When LiHfAu (space group P4/nmm) is calculated with DFT (r2SCAN), the calculated fundamental gap including spin–orbit effects is 0.00 eV.

When TaMn₃Rh₄ (space group P4/mmm, no. 123) is calculated with DFT (r2SCAN), the calculated fundamental gap including spin–orbit effects is 0.00 eV.

We ran hybrid DFT (HSE06) on a random alloy of BaSn0.7Zr0.3(PO4)2 (space group C2/m) and found that its calculated fundamental gap including spin–orbit effects is 6.07 eV, its calculated smallest direct band-gap energy Eg,dir is 6.21 eV and its calculated bandgap bowing coefficient b is -0.26 eV.

When Th₂RuCl₂ (space group R3̄m, no. 166) is calculated with hybrid DFT (HSE06), the calculated fundamental gap including spin–orbit effects is 0.00 eV.

We ran hybrid DFT (HSE06) on a configurationally random alloy of B₀.₉₃₃In₀.₀₆₇P (space group P6₃mc, no. 186) and found that its calculated fundamental gap including spin–orbit effects is 1.72 eV and its calculated bandgap bowing coefficient b is 1.33 eV.

We ran r²SCAN+rVV10 on CsAm₂Cl₈ (space group C2/m, no. 12) and found that its calculated fundamental gap including spin–orbit effects is 0.00 eV.

When Y₁₅HfO₂₄ (space group C2, no. 5) is calculated with DFT (r2SCAN), the calculated fundamental gap including spin–orbit effects is 0.00 eV.

When CdZn₇P₁₆ (space group C2, no. 5) is calculated with hybrid DFT (HSE06), the calculated fundamental gap including spin–orbit effects is 1.96 eV.